Calculated properties

1. Sr2SnSe3 (C2/c): r²SCAN+rVV10 mean net atomic charge of Sr from Bader analysis 1.50 e, mean net atomic charge of Sn from Bader analysis 0.92 e, mean net atomic charge of Se from Bader analysis -1.31 e
2. Mo2Si (I4/mcm), on the lattice of Ta2Si: DFT (r2SCAN) electronic DOS in a window of about ±0.2 eV centered on the Fermi energy 0.816 states/eV per atom
3. InSnS₂Cl (Pnma, orthorhombic): r²SCAN+rVV10 formation energy ΔE_cp relative to the most competing phases 23 meV per atom
4. ScCu2Si2 (I4/mmm), (001) surface, ending in 2 Cu over Si: DFT (r2SCAN) work function Φ 4.40 eV
5. Zr₂TiCu (P4/mmm, tetragonal), +3% biaxial strain in the (100) plane, other dimensions held: DFT (r2SCAN) (remark: without LO-TO splitting) highest optical phonon frequency at Γ 208 cm^-1
6. CaPdIn₂ (Cmcm, orthorhombic): DFT (r2SCAN) unscreened Drude ħω_p 4.86 eV, minimum unscreened plasma energy over polarizations 4.16 eV, ħω of the lowest plasmon 11.78 eV, localized surface plasmon resonance quality factor −ε_1/ε_2 at 633 nm 0.23, solar absorptance of an opaque sample 39 %, luminous transmittance T_lum for a 10 nm thin film 28 %
7. Pt2B (P21/c): DFT (r2SCAN) (remark: metallic, and in good metals electrons carry most of the heat) ratio of bulk to shear moduli (K/G) 4.73, longitudinal sound velocity 4.28 km s⁻¹, transverse elastic wave velocity v_t 1.74 km s⁻¹, average elastic wave velocity v_m 1.97 km s⁻¹, θ_D 249 K, minimum lattice thermal conductivity 0.78 W/(m K)
8. interface of β-(Al₀.₃₇₅Ga₀.₆₂₅)₂O₃ with β-Al₀.₅In₀.₅GaO₃, strained to β-Ga₂O₃ (010): a dielectric-dependent hybrid + SOC band offset CBM(β-Al0.5In0.5GaO3) − CBM(β-(Al0.375Ga0.625)2O3) -0.878 eV, calculated band gap of β-(Al0.375Ga0.625)2O3 5.781 eV, calculated band gap of β-Al₀.₅In₀.₅GaO₃ 4.691 eV
9. C₁₄H₁₈Cl₂N₆O₆ (P1̄, triclinic): r²SCAN+rVV10 C 2p electron count per atom (filled states) 2.4, centre of gravity of the occupied C 2p states with respect to the top of the valence band -5.80 eV, H 1s electron count per atom (filled states) 0.6, centre of gravity of the occupied H 1s states with respect to the top of the valence band -6.15 eV, O 2p electron count per atom (filled states) 4.4, centre of gravity of the occupied O 2p states with respect to the top of the valence band -4.56 eV
10. SrB₆ (Pm3̄m, cubic), K substitutional on Sr, 1 in 8: DFT (r2SCAN) lattice parameter a 4.193 Å, mean distance between the dopant and its 24 nearest neighbours 3.086 Å, relative variation of the volume per atom 0.160 %
11. NiCo₃O₈ (R3̄m, rhombohedral), at 300 K: r²SCAN+U+rVV10 cutoff frequency for 50% of the phonon heat transport 126 cm^-1, cutoff frequency for 90% of the phonon heat transport 296 cm^-1
12. La₆FeTl₂ (C2/m, monoclinic), (201̄) slab, no spin: r²SCAN+rVV10 work function Φ 2.93 eV
13. Sr2Mg2As3 (C2/m): HSE06 + SOC thermopower S (undoped, T = 600 K) -8 uV/K, thermopower S (undoped, T = 900 K) 34 uV/K
14. CuGeAsS (P3m1, trigonal): r²SCAN+rVV10 magnetic moment per atom 0.00 μ_B/atom
15. Sc₄GeSe₃ (Cmmm, orthorhombic): DFT (r2SCAN) unscreened Drude ħω_p 4.15 eV, minimum unscreened plasma energy over polarizations 4.05 eV, ħω of the lowest plasmon 18.15 eV, solar absorptance of an opaque sample 58 %, luminous transmittance T_lum for a 10 nm thin film 42 %, spectral width of the indefinite-permittivity range 0.00 eV
16. FeCoP₄ (P2/m, monoclinic): DFT (r2SCAN) magnetic moment per atom 0.00 μ_B/atom
17. La₂Ni₂O₅ (C2/c, monoclinic): GW (G0W0@r²SCAN) calculated bandgap 2.22 eV
18. 15R-ZnS: DFT (r2SCAN) largest linear electro-optic coefficient 1.98 pm/V, maximum n³r 25.3 pm/V, maximum n³r/ε with ε along the applied field 2.90 pm/V
19. C₇H₁₂N₄O₅ (P2₁, monoclinic): r²SCAN + SOC valence-band spin splitting 0.00 meV, spin-splitting energy ΔE (CB) 0.00 meV
20. Zr3S2Se4 (P-3m1), +2% biaxial strain in the (0001) plane: rVV10+SOC calculated bandgap 0.35 eV
21. RbK₂PuO₅ (Immm, orthorhombic): r²SCAN+U absolute value of the spin moment μ_S at the Pu site (SOC included) 1.07 μ_B
22. CdSeO₃·H₂O (Pnma, orthorhombic): r²SCAN+rVV10 G-modulus 14.7 GPa, E-modulus 38.1 GPa, Poisson ratio 0.30, density 4.52 g/cm³, modulus of hydrostatic compression 26.1 GPa, universal anisotropy 1.6; vs measured: CdSeO3(H2O) (orthorhombic): density 4.355 g/cm³ (calculated from X-ray cell)
23. PrCdGa (P6̄2m, hexagonal): DFT (r2SCAN) volume-normalised absorption cross-section of a small spherical particle in water over 400–700 nm 12 μm²/μm³, volume-normalised absorption cross-section of a small spherical particle in water over 700–1350 nm 3.8 μm²/μm³
24. Na(NO₃)₂(O₂) (P1̄, triclinic): r²SCAN+rVV10 E_above_hull 65 meV per atom, E_coh per atom 3.54 eV/atom, density 2.19 g/cm³
25. Pb2In3PaSe6 (C2/m): r²SCAN+rVV10 E_above_hull 41 meV per atom, E_coh per atom 3.91 eV/atom, density 6.87 g/cm³, spin-orbit-corrected formation energy per atom -0.777 eV/atom
26. Cs₄CdHgBr₂ (Amm2, orthorhombic): r²SCAN+SOC enthalpy of formation -1.12 eV/atom
27. Fe₃CoB₄ (Pm, monoclinic): DFT (r2SCAN) maximum integrated spin magnetization within an atomic sphere 2.12 μ_B
28. CaMnPH (P63mc): DFT (PBEsol) (remark: not the ground state) mean atomic volume 15.9 Å³/atom
29. film of GaP(100) [F4̄3m] on NaAlF₄(010) [Cmcm]: r²SCAN+rVV10 work of separation 0.385 J m⁻², shortest interfacial contact distance 2.40 Å, interfacial dipole 0.980 eV
30. Ba₃Al₂TiO₄(BO₃)₂F₂ (Amm2, orthorhombic): DFT (r2SCAN) (remark: without LO-TO splitting) highest optical phonon frequency at Γ 1320 cm^-1
31. BaS₃ (P4̄2₁m, tetragonal): r²SCAN+rVV10 density 3.94 g/cm³, formation energy ΔE_cp relative to the most competing phases -53 meV per atom, E_coh per atom 4.17 eV/atom; vs measured: density 3.94 g/cm³ (single crystal, X-ray density, X-ray diffraction)
32. Co3GaAl2 (P4/mmm): DFT (r2SCAN) single-axis rms displacement u_rms (Co, 298 K) 0.060 Å, single-axis rms displacement u_rms (Ga, 298 K) 0.061 Å, single-axis rms displacement u_rms (Al, 298 K) 0.062 Å